At the r2SCAN meta-GGA level, orthorhombic La3Pd2Ge3 (#63) shows an interband ε_2 averaged over 800–2500 nm of 26.
According to r2SCAN meta-GGA, orthorhombic Zr2RhPd5 (#55) has an interband ε_2 averaged over 800–2500 nm of 7.2.
At the r2SCAN meta-GGA level, tetragonal Zr2NbRu5B2 (#127) shows an interband ε_2 averaged over 800–2500 nm of 16.
According to r2SCAN meta-GGA, rhombohedral La6RuRh2Pd (#146) has an interband ε_2 averaged over 800–2500 nm of 31.
According to r2SCAN meta-GGA, BaCoZn2Ga (P4/mmm) has an interband ε_2 averaged over 800–2500 nm of 13.
At the r2SCAN meta-GGA level, orthorhombic WRu3 (#44) shows an interband ε_2 averaged over 800–2500 nm of 57.
According to r2SCAN meta-GGA, cubic Li2AgPb (#216) has an interband ε_2 averaged over 800–2500 nm of 11.
According to r2SCAN meta-GGA, Ti2CrIr2AuAl2 (P-4m2) has an interband ε_2 averaged over 800–2500 nm of 30.
At the r2SCAN meta-GGA level, orthorhombic LaZn2AlSi (#44) shows an interband ε_2 averaged over 800–2500 nm of 42.
According to r2SCAN meta-GGA, hexagonal IrAl6Ge2 (#189) has an interband ε_2 averaged over 800–2500 nm of 27.
At the r2SCAN meta-GGA level, orthorhombic TiFe2B4 (#71) shows an interband ε_2 averaged over 800–2500 nm of 35.
According to r2SCAN meta-GGA, orthorhombic Ti2AuGa3 (#44) has an interband ε_2 averaged over 800–2500 nm of 39.
At the r²SCAN+rVV10 level, SiBiP (Cc) shows an interband ε_2 averaged over 800–2500 nm of 1.2.
According to r2SCAN meta-GGA, orthorhombic ZrRhB4 (#55) has an interband ε_2 averaged over 800–2500 nm of 39.
According to r2SCAN meta-GGA, Ba2Zn2Si3 (Cmcm) has an interband ε_2 averaged over 800–2500 nm of 15.
At the r2SCAN meta-GGA level, ZrTiAuIn (P4mm) shows an interband ε_2 averaged over 800–2500 nm of 32.
According to r2SCAN meta-GGA, orthorhombic Nb3ZnN (#63) has an interband ε_2 averaged over 800–2500 nm of 38.
According to r2SCAN meta-GGA, tetragonal Sc2Ni3IrGe4 (#115) has an interband ε_2 averaged over 800–2500 nm of 26.
At the r2SCAN meta-GGA level, orthorhombic Zr2NbC3 (#62) shows an interband ε_2 averaged over 800–2500 nm of 11.
At the r2SCAN meta-GGA level, NbRhPdCu (I-4m2) shows an interband ε_2 averaged over 800–2500 nm of 22.
At the r2SCAN meta-GGA level, tetragonal Pt9ZnSn2 (#123) shows an interband ε_2 averaged over 800–2500 nm of 31.
According to r2SCAN meta-GGA, orthorhombic La4CuGe8 (#25) has an interband ε_2 averaged over 800–2500 nm of 29.
According to r2SCAN meta-GGA, Y3CuGa3Si2 (P-62m) has an interband ε_2 averaged over 800–2500 nm of 32.
According to r2SCAN meta-GGA, Ti6Ir2In (C2/m) has an interband ε_2 averaged over 800–2500 nm of 44.